Simulation summary

r²SCAN predicts that monoclinic U2CoS5 (C2/c) has a site moments (Co) of 1.16 μB and a site moments (U) of 1.87 μB.

r²SCAN gives tetragonal GaCo3 (I4/mmm) a site moments (Ga) of -0.04 μB.

r2SCAN+U predicts that triclinic MoHf2O6 (P-1) has a site moments (Mo) of 1.15 μB.

r2SCAN+U predicts that cubic Fe3CuSr4O12 (Im-3m) has a site moments (Cu) of -0.39 μB and a site moments (Fe) of 3.26 μB.

r2SCAN+rVV10 predicts that monoclinic CrK2Se3 (C2/c) has a site moments (Cr) of 2.22 μB.

r²SCAN predicts that ZrCo4Ga (F-43m) has a site moments (Zr) of -0.34 μB, a site moments (Co) of 1.81 μB and a site moments (Ga) of 0.05 μB.

r2SCAN+U+rVV10 predicts that C10H16CoO10 (P-1) has a site moments (Co) of 2.64 μB.

r2SCAN+rVV10 predicts that trigonal NpTlCl6 (P-31c) has a site moments (Np) of 2.17 μB and a site moments (Cl) of -0.06 μB.

r2SCAN+U gives CeAmCl6 (P-6) a site moments (Ce) of 0.96 μB and a site moments (Am) of 5.86 μB.

r2SCAN+U gives triclinic CrTi2V3P6O24 (P1) a site moments (Cr) of 2.37 μB.

r2SCAN+U+rVV10 gives RbCdTiCl6 (Cc) a site moments (Ti) of 0.84 μB.

r²SCAN gives rhombohedral NbTi4N2 (R-3m) a site moments (Nb) of 0.03 μB.

r2SCAN+rVV10 predicts that EuSnBr4 (R-3m) has a site moments (Eu) of 6.88 μB.

r²SCAN predicts that cubic Co5NiTe8 (F-43m) has a site moments (Ni) of -0.15 μB.

r2SCAN+rVV10 predicts that rhombohedral UHSeS (R3m) has a site moments (U) of 0.95 μB, a site moments (Se) of -0.11 μB and a site moments (S) of -0.08 μB.

r²SCAN predicts that rhombohedral Cr3Mn3S8 (R-3m) has a site moments (Cr) of 2.77 μB.